Task: estimate the r2SCAN+U result for Ag2CuF4 (space group Cmmm).
Answer: mean atomic volume 16 Å³ per atom

Task: estimate the r²SCAN result for orthorhombic HgZnSeTe (space group Pmn2_1) (+0.5% [100] uniaxial strain).
Answer: mean atomic volume 29 Å³ per atom

Task: estimate the r²SCAN result for orthorhombic Mg2PtSn (space group Cmc2_1).
Answer: mean atomic volume 20 Å³ per atom

Task: estimate the HSEsol result for ZnSi2PN5 (space group Cmc21).
Answer: mean atomic volume 10 Å³ per atom